Nb2CoCu (I4/mmm) by HSE06 → volume of the unit cell (Z = 4) 230.0 Å³
Pd2Cu3Ag2 (Cm) by EAM (force field) → cell volume V 201.2 Å³, number of formula units Z 2
Hf3Zr4Fe2 (P-1) by r2SCAN → volume of the unit cell (Z = 1) 180.4 Å³
CoPt2NiSi4 (Pm) by PBEsol → unit cell volume (8 atoms) 105.9 Å³, volume per atom 13.24 Å³
Zr2Mo3Cr (R-3m) by HSEsol+SOC → conventional cell volume (hexagonal axes, 18 atoms) 303.6 Å³, volume per atom 16.87 Å³
ScNiB3 (P3m1) by r2SCAN → volume of the unit cell (15 atoms) 140.1 Å³
PtFe3 (R-3m) by PBEsol → unit cell volume (hexagonal axes, 12 atoms) 151.5 Å³
CsRbHOI (Cm) by SevenNet-l3i5 (machine-learned potential) → cell volume (10 atoms) 355.2 Å³, volume per atom 35.52 Å³
Zr2InC MAX phase (P6_3/mmc) by SevenNet-l3i5 (machine-learned potential) → unit-cell volume (Z = 2) 149.3 Å³, volume per atom 18.66 Å³
Zr2N (Pnnm) by r2SCAN → unit cell volume (6 atoms) 96.83 Å³, volume per atom 16.14 Å³
FeP (iron(III) phosphide) (C2/m) by PBEsol → unit cell volume (8 atoms) 89.03 Å³
B2PAs (I-42d) by PBEsol → cell volume V (16 atoms) 200.6 Å³, volume per atom 12.54 Å³